Calculated properties

At the SCAN+rVV10 level, YScSb$_2$ (space group R$\bar{3}$m) shows a formation energy of -1.16 eV/atom.
At the DFT-PBEsol level, BeCdHgTe3 (space group Cm) shows a formation energy of -0.26 eV/atom.
At the DFT-PBEsol level, Ag$_2$HgSiSeTe$_3$ (space group Cm) shows a formation energy of -0.10 eV/atom.
At the r2SCAN+rVV10 level, Th$_4$BTe$_2$Se (space group P2/m) shows a formation energy of -1.21 eV/atom.
At the r2SCAN+D3(BJ) level, La$_2$Bi$_2$O$_4$I$_3$Br (space group I4mm) shows a formation energy of -2.26 eV/atom.
At the rev-vdW-DF2 level, RbCaSb (space group P4/nmm) shows a formation energy of -0.85 eV/atom.
At the DFT-PBEsol level, W$_3$TiC$_2$Si$_2$ (space group P3m1) shows a formation energy of -0.28 eV/atom.
According to DFT (r2SCAN), KSrBi2O6 (space group I-42m) has a formation energy of -1.64 eV/atom.
At the PET-OMat-S (machine-learned potential) level, Be$_2$SnGePAs$_3$ (space group P1) shows a formation energy of -0.19 eV/atom.
At the DFT (r2SCAN) level, Rh2PtGe4 (space group C2/m) shows a formation energy of -0.42 eV/atom.
At the hybrid DFT (HSE06) level, CdHgSn2Se2 (space group Pccm) (1 + 1 superlattice) (remark: doubtful: it includes the strain energy of another functional's geometry) shows a formation energy of -0.22 eV/atom.
At the DFT (r2SCAN) level, Na3UTi2S6 (space group C2/m) shows a formation energy of -1.65 eV/atom.
At the DFT (r2SCAN) level, LaSbO (space group C2/m) shows a formation energy of -2.47 eV/atom.
According to DFT (r2SCAN), RhGeTe (space group Pbca) has a formation energy of -0.52 eV/atom.
At the RPA@r2SCAN level, WNbV$_2$C$_3$ (space group R3m) shows a formation energy of -0.37 eV/atom.
At the PET-MAD-S 1.6 (machine-learned potential) level, Na2YBiTe4 (space group P2/m) shows a formation energy of -1.13 eV/atom.
According to DFT (r2SCAN), YMgCo$_2$Ge$_2$ (space group P$\bar{3}$m1) has a formation energy of -0.42 eV/atom.
According to DFT (r2SCAN), PtSiSb (space group Pbca) has a formation energy of -0.52 eV/atom.
At the DFT-PBEsol level, Sn2AsTeSe3 (space group C2) shows a formation energy of -0.21 eV/atom.
According to BEEF-vdW, LaRu2In2B (space group P4/mmm) has a formation energy of -0.33 eV/atom.
According to r2SCAN+rVV10, Cs3RbK2H6 (space group C2/m) has a formation energy of -0.28 eV/atom.
According to DFT (r2SCAN), V$_2$WPd (space group Cmmm) has a formation energy of -0.11 eV/atom.
At the DFT (r2SCAN) level, PdAuIn$_3$ (space group P2/m) ((1+1) SL) shows a formation energy of -0.37 eV/atom.
At the r2SCAN+rVV10 level, HgBiSb (space group Cm) shows a formation energy of 0.05 eV/atom.